Simulation summary

[MACE-MPA-0 (machine-learned potential)] Ca3Hg3As2Sb (No. 189): unit cell volume = 237.4 Å³, number of atoms in the cell = 9, volume per atom = 26.38 Å³
[r2SCAN] Ga3ZrO6 (P21/c): unit cell volume = 884.8 Å³, number of formula units Z = 8